CaIn2Ir4Sn4 (space group I-42m) / GGA-PBEsol / conventional cell volume: 466.6 Å³ / number of atoms in the cell: 22
Cr2Se3 (space group R-3c) / GGA-PBEsol / cell volume V (hexagonal axes): 572.6 Å³ / number of formula units Z: 6